{"compound": "BaMgPdCd", "space_group": "R3m", "method": "r2SCAN", "remark": "without LO-TO splitting", "highest-frequency Γ mode without LO–TO splitting [cm^-1]": 249}
{"compound": "Mg8ZnN6", "space_group": "P6_3/mcm", "method": "r2SCAN", "remark": "has imaginary modes; without LO-TO splitting", "highest-frequency Γ mode without LO–TO splitting [cm^-1]": 670}
{"compound": "α-SrSiO3", "space_group": "C2/c", "method": "r2SCAN", "remark": "without LO-TO splitting", "highest-frequency Γ mode without LO–TO splitting [cm^-1]": 1148}
{"compound": "LuV2O6", "space_group": "P-1", "method": "r2SCAN+U", "remark": "without LO-TO splitting", "highest-frequency Γ mode without LO–TO splitting [cm^-1]": 880}
{"compound": "TiNbNi2Zn2", "space_group": "P-3m1", "system": "+1% uniaxial strain along [1-100]", "method": "r2SCAN", "remark": "without LO-TO splitting", "highest-frequency Γ mode without LO–TO splitting [cm^-1]": 320}
{"compound": "V2NbCo3", "space_group": "P4/mmm", "method": "HSE06", "remark": "doubtful: it relaxed to a cell whose proportions differ from the given one's by over 8%; without LO-TO splitting", "highest-frequency Γ mode without LO–TO splitting [cm^-1]": 299}
{"compound": "1T-HfSe2", "space_group": "P-3m1", "method": "r2SCAN+rVV10", "remark": "without LO-TO splitting", "highest-frequency Γ mode without LO–TO splitting [cm^-1]": 221}
{"compound": "CsGdS2", "space_group": "R-3m", "method": "r2SCAN+rVV10", "remark": "without LO-TO splitting", "highest-frequency Γ mode without LO–TO splitting [cm^-1]": 271}
{"compound": "BaSnTi2O6", "space_group": "Cm", "method": "PBEsol", "remark": "doubtful: it relaxed to a cell whose proportions differ from the given one's by over 8%; without LO-TO splitting", "highest-frequency Γ mode without LO–TO splitting [cm^-1]": 682}
{"compound": "Nd2O2Se", "space_group": "P-3m1", "method": "r2SCAN", "remark": "without LO-TO splitting", "highest-frequency Γ mode without LO–TO splitting [cm^-1]": 425}
{"compound": "CaScS2F", "space_group": "P4/nmm", "method": "r2SCAN", "remark": "without LO-TO splitting", "highest-frequency Γ mode without LO–TO splitting [cm^-1]": 464}
{"compound": "AuAgCl6", "space_group": "R-3", "system": "-1.5% biaxial strain in the (0001) plane, other dimensions held", "method": "LDA", "remark": "without LO-TO splitting", "highest-frequency Γ mode without LO–TO splitting [cm^-1]": 314}
{"compound": "Pd2In3", "space_group": "P-3m1", "system": "-2.4% uniaxial strain along [0001]", "method": "HSE06", "remark": "doubtful: the k-mesh, or the interpolation on it, may be too coarse; without LO-TO splitting", "highest-frequency Γ mode without LO–TO splitting [cm^-1]": 212}
{"compound": "Au2CuPS4", "space_group": "I-4", "method": "PBEsol", "remark": "without LO-TO splitting", "highest-frequency Γ mode without LO–TO splitting [cm^-1]": 432}
{"compound": "SnGe12Si3", "space_group": "P3m1", "system": "+3% biaxial strain in the (0001) plane", "method": "r2SCAN", "remark": "without LO-TO splitting", "highest-frequency Γ mode without LO–TO splitting [cm^-1]": 388}
{"compound": "W8Pt", "space_group": "I4/mmm", "method": "EAM (force field)", "remark": "without LO-TO splitting", "highest-frequency Γ mode without LO–TO splitting [cm^-1]": 206}